First-principles data

* Pd$_8$Ge$_2$As(201) (C2/m, No. 12): RPBE RPBE adsorption energy of O 1.41 eV, RPBE adsorption energy of C 3.44 eV, DFT-RPBE ΔΔE_ads(C − O) 2.026 eV
* Ni8Al2Si (Cmmm), (010) surface: RPBE RPBE adsorption energy of O -0.04 eV, RPBE adsorption energy of C 2.57 eV, DFT-RPBE ΔΔE_ads(C − O) 2.61 eV